Calculated properties

Zr2SnN (P63/mmc) / HSE12s / cell volume: 136.6 Å³ / number of atoms in the cell: 8 / volume per atom: 17.07 Å³
NTa (P-6m2) / r²SCAN / cell volume: 257.8 Å³ / number of atoms in the cell: 24 / volume per atom: 10.74 Å³
N2OZr2 (I4/mmm) / PBEsol / unit cell volume (10 atoms): 175.2 Å³
GaO6SbTi (Imm2) / r²SCAN+rVV10 / volume of the unit cell: 761.8 Å³ / number of atoms in the cell: 72
body-centered cubic Ta / MACE-MPA-0 (machine-learned potential) / cell volume V: 36.55 Å³ / number of atoms in the cell: 2
Ba2O9PbSn3 (P4/mmm) / r²SCAN / unit-cell volume (Z = 1): 209.4 Å³ / volume per atom: 13.96 Å³
MnNi5Cu6 (Immm) / r²SCAN / unit cell volume: 268.9 Å³ / number of formula units Z: 2 / volume per atom: 11.20 Å³
Sn3Si5C4Ge4 (Cm) / PBEsol / conventional cell volume: 552.9 Å³ / number of formula units Z: 2
O8SiSn3 (Cmmm) / MACE-MPA-0 (machine-learned potential) / volume of the unit cell: 271.4 Å³ / number of formula units Z: 2
Bi4SSeTe4 (Pm) / PET-OMAD-S+D3(BJ) (machine-learned potential) / cell volume V: 295.1 Å³ / number of formula units Z: 1
Sc5Si3 (P6_3/mcm) / PBE0 / conventional cell volume (Z = 2): 311.5 Å³
Pb6Se7Sn2Te (Pm) / PET-OMAD-S (machine-learned potential) / volume of the conventional unit cell: 456.7 Å³ / number of formula units Z: 1 / volume per atom: 28.54 Å³
anatase-type O2Sn (I4_1/amd) / MACE-MPA-0 (machine-learned potential) / unit-cell volume (Z = 4): 169.4 Å³ / volume per atom: 14.12 Å³
NiV3 (Pm-3n) / r²SCAN / volume of the conventional unit cell (8 atoms): 99.92 Å³
Cs3Nb2Cl15 (P321) / r²SCAN+rVV10 / unit cell volume (Z = 1): 670.8 Å³
CuRe4S4Ta12 (P-42m) / r²SCAN / volume of the conventional unit cell: 350.7 Å³ / number of atoms in the cell: 21
BeCd3S4 (P-43m) / PBEsol / unit cell volume (Z = 1): 172.5 Å³
In2Ga3N3As2 (Cm) / r²SCAN+D3(BJ)-ATM / unit cell volume: 333.7 Å³ / number of formula units Z: 2
ordered Sn0.25Si0.75 (I-42d) / PET-MAD-S 1.6 (machine-learned potential) / cell volume: 374.5 Å³ / number of atoms in the cell: 16 / volume per atom: 23.41 Å³
In3PSb2 (Cmmm) / MACE-MPA-0 (machine-learned potential) (remark: doubtful: the cell's symmetry or starting geometry may have kept it from a lower structure) / unit cell volume: 630.5 Å³ / number of atoms in the cell: 24
BiSe3Sn (P2_1/m) / r²SCAN+rVV10 / unit cell volume (Z = 2): 275.5 Å³ / volume per atom: 27.55 Å³
ordered PtGe0.25Si0.75 (Pm) / PET-OMat-S (machine-learned potential) / unit-cell volume (8 atoms): 125.5 Å³
Pt2Sn (I4/mmm) / LAK / volume of the unit cell: 121.2 Å³ / number of atoms in the cell: 6
Mo4S5Se2Te (Cm) / rVV10 / unit cell volume (24 atoms): 502.1 Å³ / volume per atom: 20.92 Å³